DFT results

crystal  space group  system  theory  minimum direct G0W0 band gap (r2SCAN starting point) [eV]  energy difference between the lowest direct and fundamental quasiparticle gaps (G₀W₀, r²SCAN starting point) [eV]
BaB4O7  Pmn2_1, no. 31  -  G0W0@r2SCAN  10.54  0.41
CdY2S4 thiospinel  -  start: r²SCAN  G0W0@r2SCAN  2.70  0.00
rock-salt MgS  -  start: r²SCAN  G0W0@r2SCAN  5.69  0.92
silver magnesium aluminum telluride (AgMg2AlTe4)  I-42m, no. 121  -  G0W0@r2SCAN  3.18  0.00